Calculated properties

We ran r2SCAN + spin-orbit coupling on orthorhombic NiRh2 (space group Cmcm) and found that its spin magnetisation is 0.65 T.

We ran r2SCAN+rVV10 on rhombohedral La8P3NTe4 (space group R-3m) and found that its states at Fermi level with spin-orbit coupling is 0.40 per eV per atom.

We ran DFT (r2SCAN) on tetragonal AgAu6Ge (space group P4/mmm) and found that its unscreened plasma energy of free electrons is 5.80 eV, its plasmonic quality −ε1/ε2 at 633 nm is 0.93, its sunlight absorbed by an opaque piece is 28 %, its daylight through a 10 nm film is 31 %, its width of hyperbolic range is 0.00 eV and its mean interband ε2 from 800 to 2500 nm is 57.

When RhTaO4 (space group I41md) (at 600 K) is calculated with DFT (r2SCAN), the cubic forces at classical thermal displacements percent of harmonic is 20, the four phonon percent of heat carrying phonons scattering is 9 and the tunnelling percent of conductivity is 8.

When rhombohedral Ga2Ti5N3 (space group R-3m) is calculated with DFT (r2SCAN), the phonon-limited resistivity at 300 K is 57.0 μΩ cm.

We ran hybrid DFT (HSE06) on a (100)-oriented monoclinic FeNF2 surface (space group C2/m) (outermost layer 2 F, subsurface 2 Fe, from the bulk band edges) and found that its surface electron affinity is 2.61 eV.

We ran r2SCAN+rVV10 on monoclinic NaH2AsO4·H2O (space group P21/m) and found that its electrons per atom (filled shells, O 2p) is 5.0 and its band centre from the valence band top (filled shells, O 2p) is -2.30 eV.

When tetragonal PuNi2Si2 (space group I4/mmm) is calculated with DFT (r2SCAN), the mean Bader charge (Pu) is 1.42 e, the mean Bader charge (Ni) is -0.55 e and the mean Bader charge (Si) is -0.16 e.